DFT results

LiSrBiTe [I4/mmm] | r²SCAN+rVV10 | unit cell volume (Z = 4): 470.1 Å³
cubic beryllium telluride [No. 225] | SCAN | volume of the conventional unit cell: 152.0 Å³ | number of atoms in the cell: 8
hexagonal Ga2PtMg6 [No. 189] | DFT-PBEsol | unit cell volume (9 atoms): 170.4 Å³
monoclinic AgRb2Cl7 [No. 12] | DFT (r2SCAN) | cell volume: 607.5 Å³ | number of atoms in the cell: 20 | volume per atom: 30.38 Å³